Calculated properties

* C15H16AgN3O3S (P-1): r2SCAN+rVV10 effective mass of electrons 3.70 m0
* AgAlGeS₄ (I-4): DFT (LDA) (remark: doubtful) effective mass of electrons 0.34 m0
* Tl₃Sc₃US₈ (R-3m): r2SCAN+rVV10 effective mass of electrons 7.60 m0
* TbCrTeO₆ (P-31c): r2SCAN+U effective mass of electrons 0.94 m0